Computed values

B2 cobalt monoaluminide (space group Pm-3m) was studied in HSE06+D3 (remark: in its own antiferromagnetic order), where its total spin moment equals 0.00 μB per formula unit.

Within DFT (PBE), orthorhombic V3TiO8 (space group Cmmm) (remark: another spin order may be lower) is found to have a total spin moment of 3.0 μB per formula unit.

MgHgS2 (space group P-4m2) was studied in HSE06 hybrid DFT, where its total spin moment equals 0.00 μB per formula unit.

Within r2SCAN meta-GGA, rhombohedral Hf8NiSi4Te8 (space group R-3m) is found to have a total spin moment of 0.00 μB per formula unit.

Within r2SCAN meta-GGA, triclinic WRu5Ca24O36 (space group P-1) (remark: the magnetic order is undecided) is found to have a total spin moment of 8.00 μB per formula unit.

Within r2SCAN+rVV10, rhombohedral Eu2La (space group R-3m) is found to have a total spin moment of 0.00 μB per formula unit.

Within r2SCAN meta-GGA, trigonal SnGaBa (space group P3m1) is found to have a total spin moment of 0.00 μB per formula unit.

trigonal Pt8Ge (space group P-31m) was studied in r2SCAN meta-GGA, where its total spin moment equals 0.00 μB per formula unit.

cubic TlFeCo2 (space group Fm-3m) was studied in DFT-LDA (remark: another spin order may be lower), where its total spin moment equals 5.11 μB per formula unit.

triclinic W8Cu3Bi4TlO32 (space group P-1) was studied in HSE06 hybrid DFT, where its total spin moment equals 0.00 μB per formula unit.

Within r2SCAN meta-GGA, hexagonal RhThP (space group P6_3/mmc) is found to have a total spin moment of 0.00 μB per formula unit.

triclinic Mn3Zn2MgO8 (space group P1) was studied in r2SCAN+U, where its total spin moment equals 0.00 μB per formula unit.

cubic PdFe7 (space group Im-3m) was studied in DFT (PBEsol), where its total spin moment equals 18.51 μB per formula unit.

Within r2SCAN meta-GGA, tetragonal TmNi2B2C (thulium nickel borocarbide) (space group I4/mmm) (remark: 4f moments left out) is found to have a total spin moment of 0.00 μB per formula unit.

Within r2SCAN meta-GGA, tetragonal Cd3Mg2TeS4 (space group I-4m2) is found to have a total spin moment of 0.00 μB per formula unit.

tetragonal MnSr2O2Cl2 (space group I4/mmm) was studied in r2SCAN+U, where its total spin moment equals 0.00 μB per formula unit.

Within r2SCAN+rVV10, orthorhombic Zn2S3 (space group Pna2_1) is found to have a total spin moment of 0.00 μB per formula unit.

Within r2SCAN meta-GGA, cubic MgNa6Cl8 (space group Fm-3m) is found to have a total spin moment of 0.00 μB per formula unit.

Within r2SCAN meta-GGA, hexagonal Co4MnTh (space group P6_3mc) is found to have a total spin moment of 9.92 μB per formula unit.

cubic Al3Ca (space group Pm-3m) was studied in r2SCAN meta-GGA, where its total spin moment equals 0.00 μB per formula unit.

Within DFT (PBEsol), orthorhombic RuFe2V5 (space group Cmmm) (remark: another spin order may be lower) is found to have a total spin moment of 0.57 μB per formula unit.

Within r2SCANh, pseudobrookite TiGa2O5 is found to have a total spin moment of 0.00 μB per formula unit.

cubic MgBa2SeO6 (space group Fm-3m) was studied in r2SCAN meta-GGA, where its total spin moment equals 0.00 μB per formula unit.

cubic CoIrSc2 (space group Fm-3m) was studied in r2SCAN meta-GGA, where its total spin moment equals 0.41 μB per formula unit.